DFT results

PtSnSeS2 (C2/m), -0.75% biaxial strain in the (010) plane by r²SCAN+rVV10 → lowest q = 0 optical phonon frequency ν_opt (minus sign if imaginary) 30.12 1/cm
CuO (copper monoxide) (P42/mmc) by DFT (PBEsol) → lowest q = 0 optical phonon frequency ν_opt (minus sign if imaginary) 175.9 1/cm
BAl3N3P (Amm2) by hybrid DFT (HSE06) → lowest q = 0 optical phonon frequency ν_opt (minus sign if imaginary) 197.1 1/cm
Ga4Te2SeS (R3m) by HSE06+D3 → lowest q = 0 optical phonon frequency ν_opt (minus sign if imaginary) 16.71 1/cm
CdZn3Se2Te2 (R3m), +2.25% uniaxial strain along [11-20] by N12 → lowest q = 0 optical phonon frequency ν_opt (minus sign if imaginary) 28.14 1/cm
Mn3FePt4 (P4/mmm) by PET-OMat-S (machine-learned potential) (remark: not the ground state) → lowest q = 0 optical phonon frequency ν_opt (minus sign if imaginary) 49.93 1/cm
4H-germanium, applied [0001]–[11-20] shear of +1.5% by Tersoff (force field) → lowest q = 0 optical phonon frequency ν_opt (minus sign if imaginary) 75.05 1/cm
Cs2SrF4 (I4/mmm), under 1 GPa by DFT (PBEsol) → lowest q = 0 optical phonon frequency ν_opt (minus sign if imaginary) 14.00 1/cm
K4IClBr2 (I-4), biaxially strained by +2.25% in the (001) plane by DFT (PBEsol) → lowest q = 0 optical phonon frequency ν_opt (minus sign if imaginary) 34.84 1/cm, direction-averaged optical dielectric constant 2.139, directionally averaged long-wavelength refractive index 1.462, birefringence (ne − no) -0.008
Nb5MoCN5 (P3m1) by DFT (PBEsol) → lowest q = 0 optical phonon frequency ν_opt (minus sign if imaginary) 90.90 1/cm
ZrMoNiSi3 (Amm2) by DFT (r2SCAN) → lowest q = 0 optical phonon frequency ν_opt (minus sign if imaginary) 142.0 1/cm
Ag2GeTe2S (Cmc21) by MACE-MPA-0 (machine-learned potential) → lowest q = 0 optical phonon frequency ν_opt (minus sign if imaginary) 24.83 1/cm
Li2Cu (I4/mmm), on the lattice of Ag2Cu by hybrid DFT (HSE06) → lowest q = 0 optical phonon frequency ν_opt (minus sign if imaginary) 218.8 1/cm
SnGe5Se5Te (P3m1), under 0.5 GPa by hybrid DFT (HSE06) → lowest q = 0 optical phonon frequency ν_opt (minus sign if imaginary) 33.61 1/cm
CaSn2S3 (P-3m1), on the lattice of CaSn2Se3 by hybrid DFT (HSE06) → lowest q = 0 optical phonon frequency ν_opt (minus sign if imaginary) -78.22 1/cm
ZrCl4 (I-42m) by rVV10 → lowest q = 0 optical phonon frequency ν_opt (minus sign if imaginary) 68.98 1/cm
wurtzite BeS (P63mc), at 1.5 GPa by DFT (r2SCAN) → lowest q = 0 optical phonon frequency ν_opt (minus sign if imaginary) 165.3 1/cm, mean phonon thermal conductivity κph at a temperature of 300 K 134.8 W m⁻¹ K⁻¹, phonon thermal conductivity perpendicular to the c-axis at 300 K 136.2 W m⁻¹ K⁻¹, lattice thermal conductivity parallel to c (300 K) 131.8 W m⁻¹ K⁻¹, average lattice thermal conductivity of the isotopically pure crystal at 300 K 145.2 W m⁻¹ K⁻¹
NiSnO2 (P63/mmc) by hybrid DFT (HSE06) (remark: not the ground state) → lowest q = 0 optical phonon frequency ν_opt (minus sign if imaginary) 25.06 1/cm
In2GaAsSb2 (Imm2) by PET-MAD-S 1.6 (machine-learned potential) → lowest q = 0 optical phonon frequency ν_opt (minus sign if imaginary) 46.87 1/cm, mean phonon thermal conductivity κph at a temperature of 300 K 10.06 W m⁻¹ K⁻¹, average lattice thermal conductivity of the isotopically pure crystal at 300 K 10.12 W m⁻¹ K⁻¹
CaMoN2 (P63/mmc) by DFT (PBEsol) → lowest q = 0 optical phonon frequency ν_opt (minus sign if imaginary) 117.9 1/cm
BaSrSn2Te4 (P2/m) by DFT (PBEsol) → lowest q = 0 optical phonon frequency ν_opt (minus sign if imaginary) 37.60 1/cm
SrMgGa3 (I-4m2), on the lattice of SrMgAl3 by SevenNet-0 (machine-learned potential) → lowest q = 0 optical phonon frequency ν_opt (minus sign if imaginary) 46.77 1/cm
ordered AlP0.5As0.5 (Pmn21) by GFN1-xTB (tight binding) → lowest q = 0 optical phonon frequency ν_opt (minus sign if imaginary) 63.85 1/cm
MgCd3Hg2S6 (P3m1), +0.8% uniaxial strain along [11-20] by hybrid DFT (HSE06) → lowest q = 0 optical phonon frequency ν_opt (minus sign if imaginary) 23.68 1/cm